{"formula": "beryllium silver lead telluride (BeAg2PbTe4)", "sg": "I-42m", "xc": "r²SCAN+rVV10", "remark": "doubtful: it includes the strain energy of another functional's geometry", "formation energy [eV/atom]": -0.1}